Computed values

When tetragonal Al16C8TeS7 in I-4 is calculated with r²SCANh, the cell volume V is 996.5 Å³ and the number of atoms in the cell is 64.
When orthorhombic SrPdNiAl5 in Imm2 is calculated with DFT-PBEsol, the cell volume V (16 atoms) is 286.4 Å³.
When Au3Sb in I4/mmm is calculated with hybrid DFT (HSE06), the volume of the unit cell (Z = 2) is 154.9 Å³ and the volume per atom is 19.37 Å³.
When hexagonal Hf3Pd3Bi2Sb in P-6 is calculated with N12, the conventional cell volume is 179.2 Å³ and the number of formula units Z is 1.
When tetragonal ZrGa4 in P4/mmm is calculated with DFT (r2SCAN), the cell volume is 176.3 Å³ and the number of atoms in the cell is 10.
When Hf5Te in C2/m is calculated with MACE-MPA-0 (machine-learned potential) (remark: doubtful: it relaxed to a cell whose proportions differ from the given one's by over 8%), the conventional cell volume is 266.5 Å³ and the number of formula units Z is 2.
We ran GFN1-xTB (tight binding) on orthorhombic Pb4SSeTe2 in Pmm2 and found that its conventional cell volume (8 atoms) is 218.3 Å³ and its volume per atom is 27.29 Å³.
When monoclinic Sb2S3 in C2/m is calculated with MACE-MPA-0+D3(BJ) (machine-learned potential), the cell volume is 487.6 Å³ and the number of atoms in the cell is 20.
We ran MACE-MPA-0 (machine-learned potential) on hexagonal CsInO2 in P6_3/mmc and found that its unit cell volume is 141.1 Å³, its number of atoms in the cell is 8 and its volume per atom is 17.63 Å³.
When orthorhombic LiCa2Rh2 in Immm is calculated with DFT (r2SCAN), the unit cell volume is 205.5 Å³ and the number of formula units Z is 2.
We ran DFT (LDA) on triclinic C6H28N6S6Ge2 in P-1 (remark: doubtful: the cell isn't fully relaxed) and found that its volume of the unit cell (Z = 2) is 916.6 Å³.
When tetragonal TaPd3Pt4 in I4/mmm is calculated with DFT (r2SCAN), the unit cell volume (Z = 2) is 245.0 Å³.